Computed values

Formula & Symmetry & Case & Theory & Remark & Result \\
\hline
WRuRhIr & Pmmm, no. 47 & - & r2SCAN & - & mean Bader charge (W) 1.15 e; mean Bader charge (Ru) -0.11 e; mean Bader charge (Rh) -0.34 e; mean Bader charge (Ir) -0.70 e \\
Mg$_3$Zn$_4$STe$_6$ & R3m, no. 160 & - & r2SCAN & - & volume 29.1 Å³/atom \\
cubic indium nitride & - & under biaxial strain of -4.5% in the (110) plane, other dimensions fixed & r2SCAN & - & lowest optical phonon at the zone centre (negative if imaginary) 518.7 cm⁻¹ \\
bismuth sulfide & R$\bar{3}$m, no. 166 & - & r2SCAN+rVV10 & - & vibrational free energy (50 K) 27 meV/atom; vibrational free energy (100 K) 21 meV/atom; vibrational free energy (200 K) -3 meV/atom; vibrational free energy (298 K) -37 meV/atom; vibrational free energy (600 K) -186 meV/atom; vibrational free energy (1000 K) -444 meV/atom \\
Sr6PdPt & R-3 & - & r2SCAN & - & quadrupole coupling size (Pd) 21.1 MHz; highest NQR line (Pd) 6.33 MHz \\
La$_3$AuGe$_2$ & Pnma, no. 62 & - & r2SCAN & - & site moments (Au) 0.04 μB \\
C$_{30}$H$_{18}$F$_{12}$N$_6$P$_2$RhS$_6$ & C2/m, no. 12 & - & r2SCAN+rVV10 & - & volume 11.4 Å³/atom \\
HfW$_3$N$_2$ & P4mm, no. 99 & - & PET-OMat-S (machine-learned potential) & - & bulk modulus 288 GPa \\
Ti$_2$VSn & - & slab cut parallel to the (110) plane, slab thickness of about 12 Å, indexed in the ordered cell, Sn atoms nearest the surface replaced with Ge & BEEF-vdW & doubtful: the cells may be in different spin or electronic states, so their differences needn't come from the stated change & density of states within about 0.2 eV of the Fermi level 0.918 states/eV per atom \\
Cr$_3$Al & Fm$\bar{3}$m, no. 225 & - & r2SCAN & - & volume 13.5 Å³/atom \\
Fm-3m Li2Te(110) on F-43m YNiSb(110) & - & - & r2SCAN+rVV10 with HSE06 band edges & - & valence offset (film less substrate) -2.03 eV; conduction offset (film less substrate) 0.484 eV \\
ordered Sc$_2$S$_2$Te$_{0.5}$Se$_{0.5}$ & Imm2, no. 44 & - & r2SCAN+D3(BJ) & doubtful & hole mass (harmonic mean over directions) 2.872 m_e \\
LaScRu & P4/nmm, no. 129 & - & r2SCAN & - & reflectance (450 nm) 50 %; reflectance (550 nm) 52 %; reflectance (633 nm) 54 %; reflectance (650 nm) 54 % \\
AgPbBi3Te3 & Pm-3m & - & r2SCAN+rVV10 & - & energy of formation -0.04 eV/atom \\
lutetium thiophosphate & P2$_1$/c, no. 14 & - & r2SCAN+rVV10 & - & calculated least direct gap 2.41 eV \\
Ag$_2$ZnSiSe$_4$ & Pc, no. 7 & - & HSE06 & - & calculated band gap 2.08 eV \\